Computed values

DFT (r2SCAN) gives Mg3In2Al (Cmmm) an intensity reflection coefficient at 450 nm of 86 %, an intensity reflection coefficient at 550 nm of 83 %, an intensity reflection coefficient at 633 nm of 82 % and an intensity reflection coefficient at 650 nm of 81 %.
r2SCAN+U gives BaSr2CrO5 (I4/mcm) (at a temperature of 300 K) a 3rd-order/2nd-order force ratio in percent for thermal displacements with classical statistics of 17, a % of heat-carrying phonon scattering from 4ph processes of 18 and an off-diagonal contribution to lattice thermal conductivity in percent of 28.
DFT (r2SCAN) gives La3Rh2Ga4 (C2/m) a ΔHf of -0.79 eV per atom.
DFT (r2SCAN) gives Zr3Pd4P3 (Pnma) a density of states at the Fermi level of 0.47 per eV per atom.
r2SCAN+SOC predicts that Sr4ZnIn (P4/mmm) has a volume of 39.0 Å^3/atom.
DFT (r2SCAN) gives Ni2Pd2SnSi (P4mm) an EFG tensor eigenvalue Vzz for Si of -1.47 ×10²¹ V/m² and a η of the EFG at Si of 0.00.
hybrid DFT (HSE06) predicts that magnesium orthogermanate (Mg2GeO4) (Fd-3m) has a calculated smallest direct gap of 5.28 eV. In experiments on Mg2GeO4 (spinel, Fd-3m), the optical gap is 5.1 eV (film, spectroscopic ellipsometry).
r2SCAN+rVV10 predicts that 37.9Al2O3·48.3HfO2·13.8SiO2 glass (remark: a learned potential made the glass; this method failed its lab check; its conductivities tend to be low) has an Allen-Feldman thermal conductivity at 600 K of 1.15 W/mK.
DFT (r2SCAN) gives Au5Al4 (Immm) a density of states at the Fermi level of 0.22 per eV per atom.
DFT (r2SCAN) gives Mg2Hg3Zn2Te7 (R3m) ((10-10)-plane biaxial strain: -0.75%) a unit-cell edge length a of 4.544 Å, a c of 77.43 Å, a theoretical density of 6.068 g cm⁻³, an average nearest-neighbor distance of 2.742 Å, a minimum distance from Zn to its nearest neighbors of 2.652 Å and a maximum first-shell Zn–neighbour separation r_max of 2.734 Å.
DFT (r2SCAN) predicts that Ba6Au5Ge (Cmmm) has an orbital-resolved DOS at EF for Ba 5d (eV⁻¹ per Ba atom) of 1.01, an orbital-resolved DOS at EF for Au 5d (eV⁻¹ per Au atom) of 0.051, an orbital-resolved DOS at EF for Ge 4s (eV⁻¹ per Ge atom) of 0.025 and an orbital-resolved DOS at EF for Ge 4p (eV⁻¹ per Ge atom) of 0.72.
r2SCAN+rVV10 with HSE06 band edges predicts that Ge_As in Rb2Mg5As4 (Cmcm) (site (0, 0.27, 0.1), multiplicity 8, Wyckoff letter f) has a 300 K emission peak width (FWHM) for capture of a CBM electron by the 0 charge state of 0.29 eV.